Calculated properties

film of NbNi3 on GaAs(001) / r2SCAN with HSE06 band edges (remark: this method failed its lab check) / electron barrier 0.72 eV / hole barrier 0.50 eV
film of PdSi on InGaP2(001) / r2SCAN with HSE06 band edges (remark: this method failed a lab check: a barrier's change between two contacts on one III–V crystal; this method failed a lab check: a barrier's change between two nitrides or other such compounds on Si or Ge) / electron barrier 1.03 eV / hole barrier 0.706 eV
cubic TiN(100) deposited on orthorhombic CuSbS2(001) / r2SCAN+rVV10 with HSE06 band edges (remark: this method failed a lab check: a barrier's change between two metals on one substrate) / electron barrier 0.383 eV / hole barrier 1.26 eV
hexagonal AuSn(0001) deposited on hexagonal Sr3GaN3(0001) / r2SCAN+rVV10 with HSE06 band edges (remark: this method failed a lab check: a barrier's change between two metals on one substrate) / electron barrier -0.263 eV / hole barrier 1.68 eV